1. ordered Cs0.5Rb0.5SnBi (space group P-6m2): PBE with spin-orbit coupling GGA-PBE inversion energy Δ_inv (negative for inverted band order) -0.80 eV